Simulation summary

Ca6Au3N in P21/c by DFT-r2SCAN → calculated band gap Eg 0.0 eV
Mg₆Ni₂Ag in No. 164 by optB86b-vdW → calculated band gap Eg 0.0 eV
SrHo₂O₄ in No. 62 by DFT-HSE06 (remark: 4f levels left out) → calculated band gap Eg 5.3 eV
Hf₄N₄SO in No. 65 by DD-r2SCANH → calculated band gap Eg 3.1 eV